First-principles data

Cu2HgSiS4 (Pmn21, No. 31), La substituting for Hg; r2SCAN with HSE06 band edges (remark: further charges may be stable); (+/-) defect level above the top of the valence band: 1.52 eV; (+/-) defect level below the bottom of the conduction band: 0.12 eV